First-principles data

Within r²SCAN, CuTi2O2(PO4)2 (P21/c) is found to have a bulk modulus of 114 GPa.
Within r²SCAN+rVV10 with HSE06 band edges, an As-site vacancy in AgAl3As2Te2 (#115) (remark: further charges may be stable) is found to have a zero phonon line (electron capture at charge +1) of 0.88 eV, a relaxation energy (electron capture at charge +1) of 0.43 eV, a mean phonon energy (electron capture at charge +1) of 11 meV, a lower bound on the Huang Rhys factor (electron capture at charge +1) of 40.3, a classical barrier to nonradiative capture (electron capture at charge +1) of 0.12 eV and an emission peak if radiative (electron capture at charge +1) of 0.45 eV.
Within r²SCAN with HSE06 band edges, an O-on-P substitution in indium aluminum phosphide (InAl3P4) (#215) (at the chemical potential limit most favorable to the defect) (remark: further charges may be stable) is found to have a formation energy with Fermi level at valence band top (charge +1) of 1.44 eV, a formation energy with Fermi level at valence band top (charge 0) of 3.02 eV and a formation energy with Fermi level at valence band top (charge -1) of 4.42 eV.
Within r²SCAN, the inner-shell 3d electrons of Te atoms in zirconium tin telluride (ZrSnTe) (#129) (reference: NiTe2, in space group 164) is found to have a binding energy from the Fermi level of 573.04 eV, a binding energy shift of 0.42 eV, an initial state part of the shift of -0.11 eV and a screening part of the shift of 0.54 eV.
Within r²SCAN with HSE06's shift, melt-quenched amorphous Ti0.6Bi0.4Ox (remark: a learned potential made the glass) is found to have a calculated Tauc gap of 3.75 eV and a refractive index at 633 nm of 2.407.
Within vdW-DF-cx, the Ti-Cd-Cu compound Ti8CdCu3 (#12) (+1.2% axial strain in the [001] direction) is found to have a density of states within about 0.4 eV of the Fermi level of 0.908 states/eV per atom.
Within r²SCAN, the (110) surface of SrSiN2 (P21/c) (ending in N over Si, N and Sr) is found to have a filled surface states above valence top of 0.16 eV, an empty surface states below conduction bottom of 0.89 eV and a tensile surface stress averaged over directions of 0.3 N/m.
RbAl3P6O20 (C2221) was studied in r²SCAN, where its bulk over shear modulus equals 1.38, its longitudinal sound speed equals 6.46 km/s, its transverse sound speed equals 3.92 km/s, its mean sound speed equals 4.33 km/s, its Debye temperature equals 552 K and its minimum lattice thermal conductivity equals 1.5 W/(m K).